DFT results

rev-vdW-DF2 run on Ge3As2Te6 [R-3m] finished: density = 6.25 g/cm3, decomposition energy ΔE_d (compound minus competing phases) = 9 meV/atom [experiment: density 6.29 g/cm³ (trigonal, X-ray density)]
r²SCAN run on SrAl₂C₂ [P3̄m1, trigonal] finished: density = 3.90 g/cm3, decomposition energy ΔE_d (compound minus competing phases) = -6 meV/atom, atomization energy per atom = 5.07 eV/atom
r²SCAN run on Mn2W2O9 [C2/c] finished: density = 7.34 g/cm3, decomposition energy ΔE_d (compound minus competing phases) = 54 meV/atom, atomization energy per atom = 5.87 eV/atom
r²SCAN+rVV10 run on germanium-antimony-tellurium-selenium glass (6 at.% Ge, 20 at.% Sb, 63 at.% Te and 11 at.% Se) (remark: a learned potential made the glass) finished: density = 5.681 g/cm3, modulus of elasticity = 21.050 GPa, mean coordination number ⟨r⟩ = 2.556, mean bond distance = 2.802 Å, ΔE_f = 0.013 eV/atom
r²SCAN run on glassy iron-zirconium-boron (72 at.% Fe, 11 at.% Zr and 17 at.% B) (remark: a learned potential made the glass) finished: density = 7.25 g/cm3
r²SCAN run on scandium niobate [Pnc2, orthorhombic] finished: density = 4.783 g/cm3, nearest-neighbor distance averaged over all atoms = 1.938 Å, lattice parameter a = 5.104 Å, unit-cell parameter b = 4.813 Å, cell parameter along the c axis = 5.705 Å, mean Sc-site bond distance (CN = 6) = 2.114 Å
r²SCAN run on Sc₂GeAsO₂ [P2₁/m, monoclinic] finished: density = 4.77 g/cm3, atomization energy per atom = 5.75 eV/atom, DOS at E_F = 0.156 per eV per atom
r²SCAN+rVV10 run on Be₄ON₂ [Fd3̄m, cubic] finished: density = 2.75 g/cm3, decomposition energy ΔE_d (compound minus competing phases) = 194 meV/atom, atomization energy per atom = 5.57 eV/atom
r²SCAN+rVV10 run on Si₃₁.₆B₂O₆₆.₃ glass (remark: a learned potential made the glass) finished: density = 2.211 g/cm3, modulus of elasticity = 64.072 GPa, average coordination number of the cations = 3.941, mean bond distance = 1.609 Å, ΔE_f = -2.944 eV/atom
GGA-PBEsol run on Sr₂GeSe₃ [P3̄m1, trigonal] finished: density = 4.934 g/cm3, nearest-neighbor distance averaged over all atoms = 2.977 Å, lattice parameter a = 4.253 Å, cell parameter along the c axis = 10.41 Å, mean Ge-site bond distance (CN = 6) = 2.887 Å
r²SCAN+rVV10 run on barium tantalum oxynitride [Pmc2₁, orthorhombic] finished: density = 8.70 g/cm3, decomposition energy ΔE_d (compound minus competing phases) = 8 meV/atom, atomization energy per atom = 6.94 eV/atom
r²SCAN run on Na₂Mg₃Pb₂ [Ibam, orthorhombic] finished: density = 4.92 g/cm3, decomposition energy ΔE_d (compound minus competing phases) = -9 meV/atom, atomization energy per atom = 2.08 eV/atom, DOS at E_F = 0.01 per eV per atom
r²SCAN run on Ho₆Ni₁₆Si₇ [Fm3̄m, cubic] finished: density = 8.97 g/cm3, decomposition energy ΔE_d (compound minus competing phases) = 17 meV/atom, DOS at E_F = 0.67 per eV per atom
r²SCAN run on ordered CuIn₀.₅Al₀.₅S₂ [I4̄, tetragonal] finished: density = 4.18 g/cm3, decomposition energy ΔE_d (compound minus competing phases) = 5 meV/atom, atomization energy per atom = 3.99 eV/atom
r²SCAN run on Sr₂GeI₂ [C2/m, monoclinic] finished: density = 4.34 g/cm3, decomposition energy ΔE_d (compound minus competing phases) = 44 meV/atom, atomization energy per atom = 3.42 eV/atom
r²SCAN+U run on CuCd₂(PO₄)₂ [P2₁/c, monoclinic] finished: density = 5.10 g/cm3, decomposition energy ΔE_d (compound minus competing phases) = 17 meV/atom